DFT results

Cu3Au3Ta2Se8 (R3m) / strained cells' stresses (r2SCAN) / P-wave modulus M as provided to AMSET: 37 GPa